Computed values

formula & symmetry & functional & enthalpy of formation [eV/atom] \\
\hline
Cr₃GaZn₂Te₈ & No. 166 & r2SCAN+rVV10 & -0.43 \\